Simulation summary

MnMoO4 in F-43m, no. 216; r2SCAN; volume of the unit cell (24 atoms): 647.5 Å³; volume per atom: 26.98 Å³
CoP2 in P21/c, no. 14; BLYP; volume of the unit cell (Z = 4): 167.6 Å³
YAu2 in I4/mmm; revPBE+D3; volume of the unit cell (6 atoms): 120.6 Å³
CoSc2Ta in Imm2, no. 44; OFR2; volume of the unit cell (8 atoms): 143.0 Å³
wolframite-type O4ScTa; r2SCAN; volume of the unit cell (12 atoms): 139.7 Å³
Ir3O8Si in Immm, no. 71; MACE-MPA-0 (machine-learned potential); volume of the unit cell: 248.8 Å³; number of atoms in the cell: 24
HfO6Pb2Zr in Fm-3m, no. 225; MACE-MPA-0 (machine-learned potential); volume of the unit cell: 585.2 Å³; number of atoms in the cell: 40
AlAsO4 in C2221, no. 20; HSE06; volume of the unit cell: 388.8 Å³; number of atoms in the cell: 24; volume per atom: 16.20 Å³